{"compound": "orthorhombic Y2Zn5Sn", "space_group": "#63", "method": "r2SCAN meta-GGA", "bare Drude plasma energy [eV]": 3.23, "lowest of the three principal unscreened plasma energies [eV]": 1.91, "lowest volume plasmon energy E_p [eV]": 13.42, "quasi-static Q_LSPR (−ε_1/ε_2) at 633 nm": 0.15, "solar absorptance α_s (opaque) [%]": 43, "visible transmittance T_vis at a film thickness of 10 nm [%]": 26}
{"compound": "Li9Al4Sn5", "space_group": "P-3m1", "method": "r2SCAN meta-GGA", "bare Drude plasma energy [eV]": 3.49, "lowest of the three principal unscreened plasma energies [eV]": 3.36, "lowest volume plasmon energy E_p [eV]": 13.10, "solar absorptance α_s (opaque) [%]": 42, "visible transmittance T_vis at a film thickness of 10 nm [%]": 16, "bandwidth of hyperbolic dispersion [eV]": 0.00}
{"compound": "Sc2CuIn8", "space_group": "P4/mmm", "method": "r2SCAN meta-GGA", "bare Drude plasma energy [eV]": 4.65, "lowest of the three principal unscreened plasma energies [eV]": 3.87, "lowest volume plasmon energy E_p [eV]": 12.08, "quasi-static Q_LSPR (−ε_1/ε_2) at 633 nm": 0.46, "solar absorptance α_s (opaque) [%]": 30, "visible transmittance T_vis at a film thickness of 10 nm [%]": 16}
{"compound": "rhombohedral Ca2Ag5Zn12", "space_group": "#166", "method": "r2SCAN meta-GGA", "bare Drude plasma energy [eV]": 4.80, "lowest of the three principal unscreened plasma energies [eV]": 4.61, "lowest volume plasmon energy E_p [eV]": 10.08, "quasi-static Q_LSPR (−ε_1/ε_2) at 633 nm": 1.4, "solar absorptance α_s (opaque) [%]": 22, "visible transmittance T_vis at a film thickness of 10 nm [%]": 28}
{"compound": "tetragonal AgGa2Sn2", "space_group": "#127", "method": "r2SCAN meta-GGA", "bare Drude plasma energy [eV]": 7.29, "lowest of the three principal unscreened plasma energies [eV]": 6.69, "lowest volume plasmon energy E_p [eV]": 12.57, "quasi-static Q_LSPR (−ε_1/ε_2) at 633 nm": 1.2, "solar absorptance α_s (opaque) [%]": 17, "visible transmittance T_vis at a film thickness of 10 nm [%]": 12}
{"compound": "trigonal YMg2Au3", "space_group": "#164", "method": "r2SCAN meta-GGA", "bare Drude plasma energy [eV]": 4.97, "lowest of the three principal unscreened plasma energies [eV]": 4.05, "lowest volume plasmon energy E_p [eV]": 11.14, "quasi-static Q_LSPR (−ε_1/ε_2) at 633 nm": 1.5, "solar absorptance α_s (opaque) [%]": 25, "visible transmittance T_vis at a film thickness of 10 nm [%]": 39}
{"compound": "orthorhombic ScMg5Au6", "space_group": "#71", "method": "r2SCAN meta-GGA", "bare Drude plasma energy [eV]": 6.18, "lowest of the three principal unscreened plasma energies [eV]": 5.64, "lowest volume plasmon energy E_p [eV]": 8.87, "quasi-static Q_LSPR (−ε_1/ε_2) at 633 nm": 1.5, "solar absorptance α_s (opaque) [%]": 19, "visible transmittance T_vis at a film thickness of 10 nm [%]": 28}
{"compound": "cubic PdBe5", "space_group": "#216", "method": "r2SCAN meta-GGA", "bare Drude plasma energy [eV]": 3.27, "lowest volume plasmon energy E_p [eV]": 19.40, "solar absorptance α_s (opaque) [%]": 51, "visible transmittance T_vis at a film thickness of 10 nm [%]": 24, "absorptive part ε_2 of the interband dielectric function averaged from 800 to 2500 nm": 18}
{"compound": "orthorhombic SrPt2Ga5", "space_group": "#71", "method": "r2SCAN meta-GGA", "bare Drude plasma energy [eV]": 5.08, "lowest of the three principal unscreened plasma energies [eV]": 4.40, "lowest volume plasmon energy E_p [eV]": 13.99, "quasi-static Q_LSPR (−ε_1/ε_2) at 633 nm": 0.45, "solar absorptance α_s (opaque) [%]": 36, "visible transmittance T_vis at a film thickness of 10 nm [%]": 21}
{"compound": "tetragonal Bi2Cu2ScO4Te2", "space_group": "#139", "method": "r²SCAN+rVV10", "bare Drude plasma energy [eV]": 2.81, "lowest of the three principal unscreened plasma energies [eV]": 0.61, "lowest volume plasmon energy E_p [eV]": 12.15, "solar absorptance α_s (opaque) [%]": 68, "visible transmittance T_vis at a film thickness of 10 nm [%]": 63, "bandwidth of hyperbolic dispersion [eV]": 0.58}
{"compound": "SrRhBi", "space_group": "Pnma", "method": "r²SCAN+rVV10", "bare Drude plasma energy [eV]": 3.20, "lowest of the three principal unscreened plasma energies [eV]": 2.73, "lowest volume plasmon energy E_p [eV]": 12.64, "solar absorptance α_s (opaque) [%]": 49, "visible transmittance T_vis at a film thickness of 10 nm [%]": 49, "bandwidth of hyperbolic dispersion [eV]": 0.00}
{"compound": "SrCaPdAg", "space_group": "Amm2", "method": "r2SCAN meta-GGA", "bare Drude plasma energy [eV]": 4.15, "lowest of the three principal unscreened plasma energies [eV]": 3.56, "lowest volume plasmon energy E_p [eV]": 6.09, "quasi-static Q_LSPR (−ε_1/ε_2) at 633 nm": 0.61, "solar absorptance α_s (opaque) [%]": 42, "visible transmittance T_vis at a film thickness of 10 nm [%]": 40}